First-principles data

formula & space group & functional & result \\
\hline
trigonal Cr₃MoC₂ & #164 & r2SCAN & shear modulus 125 GPa; Young's modulus 297 GPa \\
hexagonal SnV₃C₂ & #194 & r2SCAN & shear modulus 102 GPa; Young's modulus 259 GPa; Poisson ratio 0.27; density 6.88 g/cm³; hydrostatic bulk modulus 190 GPa; universal anisotropy index 0.06 \\
hP16-WB3 & P63/mmc & r2SCAN & shear modulus 254 GPa; Young's modulus 594 GPa; Poisson ratio 0.17; density 9.81 g/cm³; hydrostatic bulk modulus 298 GPa; universal anisotropy index 0.17 \\
cubic InZnMgLa & #216 & r2SCAN & shear modulus 18.1 GPa; Young's modulus 48.6 GPa; Poisson ratio 0.35; density 5.81 g/cm³; hydrostatic bulk modulus 52.4 GPa; universal anisotropy index 0.09 \\